With r2SCAN+rVV10, we obtain for Rb2PbZnI6 [R3] a volume of the conventional unit cell (hexagonal axes, Z = 3) of 1357 Å³. With DFT-r2SCAN, we obtain for Pd8Ga2Te [Immm] a cell volume (22 atoms) of 346.1 Å³. Calculations on SrPdFeF6 [P-31c] with PBE+U yield a unit cell volume (Z = 2) of 291.1 Å³ and a volume per atom of 16.17 Å³. Calculations on Ba2ScAgO4 [P4/mmm] with DFT-r2SCAN yield a unit cell volume of 143.4 Å³, a number of atoms in the cell of 8 and a volume per atom of 17.92 Å³.